r²SCAN run on orthorhombic PdTe (Imm2, No. 44) finished: cell volume = 281.0 Å³, number of formula units Z = 6
PBEsol run on hexagonal CP3Ti4 (P63/mmc, No. 194) finished: cell volume (Z = 2) = 218.1 Å³